[DFT (r2SCAN)] BaAuGa2Ge [No. 107], (1 0 3) face: adsorption energy of whole H2O in r2SCAN = -0.73 eV
[DFT (r2SCAN)] LiMgMnIn14As16 [Fmm2], (010) surface: adsorption energy of whole H2O in r2SCAN = -0.79 eV